Calculated properties

crystal & space group & functional & result \\
\hline
Ba-La-Au compound BaLa2Au & P4mm & DFT (r2SCAN) & unit cell volume (4 atoms) 145.0 Å³ \\
Rb2CuVS4 & Fddd & DFT (PBE) & unit cell volume 1789 Å³; number of atoms in the cell 64 \\